With r2SCAN, we obtain for Sc2Au4ZnSn (space group R-3m) a modulus of rigidity (G) of 19.9 GPa, an elastic modulus of 56.5 GPa, a Poisson's ratio of 0.42, a density of 11.9 g/cm^3, a bulk modulus B of 113 GPa and a universal elastic anisotropy (A_U) of 8.7. Calculations on GaInBa2O5 (space group Imma) with r2SCAN yield a modulus of rigidity (G) of 54 GPa and an elastic modulus of 139 GPa.